First-principles data

r²SCAN+rVV10 predicts that a (10-10)-oriented hexagonal Mg(OH)Cl surface (space group #186) has a surface ionisation energy of 7.5 eV. optB88-vdW gives a (100) film of SrCa2Zn2 (about 9 Å thick (on the ordered crystal's own axes)) an electronic DOS in a window of about ±0.2 eV centered on the Fermi energy of 0.985 states/eV per atom. HSE06 hybrid DFT predicts that rhombohedral Pb2SnBr6 (space group #166) (at 1 GPa) has a calculated energy gap of 2.8 eV. r2SCAN meta-GGA predicts that orthorhombic Ag2HgCdF8 (space group #22) has a formation energy of -1.7 eV per atom. HSE06 hybrid DFT predicts that monoclinic Ba3Ac2UAs6 (space group #12) has a calculated energy gap of 1.1 eV. HSE06 hybrid DFT gives monoclinic LiSr2Fe2N3 (space group #15) a calculated E_g^dir of 1.64 eV. r2SCAN meta-GGA predicts that a (0 0 1)-oriented tetragonal HfCuGe2 surface (space group #129) (terminated by 2 Ge, with Hf beneath and, on the other side, Hf-terminated, with Ge beneath) has a surface energy averaged over both terminations of 1.78 J/m² and an isotropic part of the mean tensile surface stress of -0.1 N/m. r²SCAN+rVV10 gives Ta3B2(100) on LaAsTe(001) (remark: this method failed a lab check: work of separation) an interfacial work of separation of 2.46 J/m². r2SCAN meta-GGA predicts that a (0 1 0)-oriented monoclinic HfMoSb4 surface (space group #8) (9.0 Å film) has a nearest-neighbor distance averaged over all atoms of 2.798 Å, a vertical distance between the film's topmost and bottommost nuclei of 7.775 Å and a minimum interatomic distance of 2.660 Å. HSE06 hybrid DFT gives a copper-on-zinc antisite (CuZn) in trigonal Ca3Cu2Zn2As4 (space group #164) a (0/-1) CTL above the VBM of 0.00 eV and a (0/-1) CTL below the CBM of 0.67 eV. r2SCAN meta-GGA gives monoclinic TiPd4Sn (space group #12) (remark: metallic, and in good metals electrons carry most of the heat) a K/μ of 4.10, a longitudinal wave velocity of 4.59 km/s, a transverse sound velocity of 1.97 km/s, a mean sound velocity v_m of 2.22 km/s, a Debye temperature of 264 K and a κ_min of 0.75 W/mK. r²SCAN + spin-orbit coupling gives hole carriers in hexagonal BaSb (space group #189) (remark: The undoped crystal's own electrons and holes change the coefficient by 10 μV/K or more up to 10¹⁹ per cm³ at 600 K and up to 10²⁰ at 900 K, and the second set's often at heavier doping and lower temperature too. Those values, of which some even have their sign reversed, hang on the gap, and on giving electrons and holes the same relaxation time. r2SCAN usually makes a gap too narrow. HSE06 gives these bands a gap of 0.50 eV) a thermoelectric power at 900 K and a carrier density of 1e+18 cm⁻³ of -232 μV K⁻¹, a thermoelectric power at 900 K and a carrier density of 1e+19 cm⁻³ of -165 μV K⁻¹, a thermoelectric power at 900 K and a carrier density of 1e+20 cm⁻³ of 159 μV K⁻¹ and a thermoelectric power at 900 K and a carrier density of 1e+21 cm⁻³ of 82 μV K⁻¹. HSE06 hybrid DFT predicts that rhombohedral TiGeCl6 (space group #146) has a calculated energy gap of 2.5 eV. mBEEF predicts that the (100) surface of Al5P2Sb3 (space group I-4m2) (4.2 Å film) has a surface ionisation energy of 5.4 eV. r2SCAN meta-GGA gives a chemically disordered alloy of SrZrxSn1−xO3 (x = 0.75) (space group #140) (remark: The cell didn't keep the structure that is given, since the atoms of one kind of site moved 0.35 Å together, so its values are those of a distorted form) a formation energy of -3.3 eV per atom. HSE06 + spin-orbit coupling gives electrons in Ag3SbO4 (space group P4122) a thermoelectric power at 900 K and a carrier density of 1e+18 cm⁻³ of -496 μV K⁻¹, a thermoelectric power at 900 K and a carrier density of 1e+19 cm⁻³ of -308 μV K⁻¹ and a thermoelectric power at 900 K and a carrier density of 1e+20 cm⁻³ of -133 μV K⁻¹.